Calculated properties

HSE06+SOC predicts that p-type carriers in o-phosphorus pentoxide (remark: The holes are so heavy that they may hop rather than move in bands, which the calculation assumes) has a Seebeck coefficient at 300 K (doping 1e+18 per cm³) of 764 μV/K, a Seebeck coefficient at 300 K (doping 1e+19 per cm³) of 566 μV/K, a Seebeck coefficient at 300 K (doping 1e+20 per cm³) of 370 μV/K and a Seebeck coefficient at 300 K (doping 1e+21 per cm³) of 186 μV/K.
r2SCAN+SOC gives p-type carriers in scandium aluminate (R-3, rhombohedral) a Seebeck coefficient at 300 K (doping 1e+18 per cm³) of 809 μV/K, a Seebeck coefficient at 300 K (doping 1e+19 per cm³) of 610 μV/K, a Seebeck coefficient at 300 K (doping 1e+20 per cm³) of 413 μV/K and a Seebeck coefficient at 300 K (doping 1e+21 per cm³) of 219 μV/K.
r2SCAN+SOC predicts that mobile electrons in MgAl2Se4 (I-4, tetragonal) has a Seebeck coefficient at 300 K (doping 1e+18 per cm³) of -412 μV/K, a Seebeck coefficient at 300 K (doping 1e+19 per cm³) of -223 μV/K, a Seebeck coefficient at 300 K (doping 1e+20 per cm³) of -93 μV/K and a Seebeck coefficient at 300 K (doping 1e+21 per cm³) of -33 μV/K.
r2SCAN+SOC predicts that p-type carriers in BiTeO4 (Cc, monoclinic) has a Seebeck coefficient at 300 K (doping 1e+18 per cm³) of 679 μV/K, a Seebeck coefficient at 300 K (doping 1e+19 per cm³) of 481 μV/K, a Seebeck coefficient at 300 K (doping 1e+20 per cm³) of 285 μV/K and a Seebeck coefficient at 300 K (doping 1e+21 per cm³) of 102 μV/K.
HSE06+SOC predicts that p-type carriers in zinc tantalate (C2/m, monoclinic) has a Seebeck coefficient at 300 K (doping 1e+18 per cm³) of 685 μV/K, a Seebeck coefficient at 300 K (doping 1e+19 per cm³) of 487 μV/K, a Seebeck coefficient at 300 K (doping 1e+20 per cm³) of 292 μV/K and a Seebeck coefficient at 300 K (doping 1e+21 per cm³) of 115 μV/K.
HSE06+SOC predicts that p-type carriers in IrAl3 (P6_3/mmc, hexagonal) has a Seebeck coefficient at 300 K (doping 1e+18 per cm³) of -4 μV/K, a Seebeck coefficient at 300 K (doping 1e+19 per cm³) of -4 μV/K, a Seebeck coefficient at 300 K (doping 1e+20 per cm³) of -4 μV/K and a Seebeck coefficient at 300 K (doping 1e+21 per cm³) of -4 μV/K.
r2SCAN+SOC gives electrons in HfSi2O6 (C2/c) (remark: The electrons are so heavy that they may hop rather than move in bands, which the calculation assumes) a Seebeck coefficient at 300 K (doping 1e+18 per cm³) of -760 μV/K, a Seebeck coefficient at 300 K (doping 1e+19 per cm³) of -562 μV/K, a Seebeck coefficient at 300 K (doping 1e+20 per cm³) of -364 μV/K and a Seebeck coefficient at 300 K (doping 1e+21 per cm³) of -167 μV/K.
HSE06+SOC gives p-type carriers in α-Zr2N2S a Seebeck coefficient at 300 K (doping 1e+18 per cm³) of 393 μV/K, a Seebeck coefficient at 300 K (doping 1e+19 per cm³) of 204 μV/K and a Seebeck coefficient at 300 K (doping 1e+20 per cm³) of 69 μV/K.
HSE06+SOC predicts that p-type carriers in Zn3BeTe4 (P-43m, cubic) has a Seebeck coefficient at 300 K (doping 1e+18 per cm³) of 459 μV/K, a Seebeck coefficient at 300 K (doping 1e+19 per cm³) of 264 μV/K, a Seebeck coefficient at 300 K (doping 1e+20 per cm³) of 101 μV/K and a Seebeck coefficient at 300 K (doping 1e+21 per cm³) of 29 μV/K.
r2SCAN+SOC predicts that p-type carriers in NaTlO2 (R-3m, rhombohedral) (remark: The undoped crystal's own electrons and holes change the coefficient by 10 μV/K or more up to 10¹⁹ per cm³ at 900 K, and the second set's often at heavier doping and lower temperature too. Those values hang on the gap, and on giving electrons and holes the same relaxation time. r2SCAN usually makes a gap too narrow. HSE06 gives these bands a gap of 1.80 eV) has a Seebeck coefficient at 300 K (doping 1e+18 per cm³) of 648 μV/K, a Seebeck coefficient at 300 K (doping 1e+19 per cm³) of 453 μV/K, a Seebeck coefficient at 300 K (doping 1e+20 per cm³) of 277 μV/K and a Seebeck coefficient at 300 K (doping 1e+21 per cm³) of 177 μV/K.
r2SCAN+SOC predicts that p-type carriers in tellurium dioxide (P-1, triclinic) has a Seebeck coefficient at 300 K (doping 1e+18 per cm³) of 714 μV/K, a Seebeck coefficient at 300 K (doping 1e+19 per cm³) of 515 μV/K, a Seebeck coefficient at 300 K (doping 1e+20 per cm³) of 318 μV/K and a Seebeck coefficient at 300 K (doping 1e+21 per cm³) of 126 μV/K.
HSE06+SOC gives holes in Al2WO6 (P-31m) a Seebeck coefficient at 300 K (doping 1e+18 per cm³) of 520 μV/K, a Seebeck coefficient at 300 K (doping 1e+19 per cm³) of 324 μV/K, a Seebeck coefficient at 300 K (doping 1e+20 per cm³) of 148 μV/K and a Seebeck coefficient at 300 K (doping 1e+21 per cm³) of 70 μV/K.